| formula | method | remark | index of refraction at 1550 nm |
|---|---|---|---|
| melt-quenched amorphous Te0.63As0.22Ge0.15 | r2SCAN with HSE06's shift | a learned potential made the glass | 4.369 |
| melt-quenched amorphous Te0.74Ge0.26 | r2SCAN with HSE06's shift | a learned potential made the glass | 4.467 |
| melt-quenched amorphous Te0.78Se0.14Ge0.08 | r2SCAN with HSE06's shift | a learned potential made the glass | 4.544 |
| melt-quenched amorphous As0.45Se0.33Te0.17S0.05 | r2SCAN with HSE06's shift | a learned potential made the glass | 3.185 |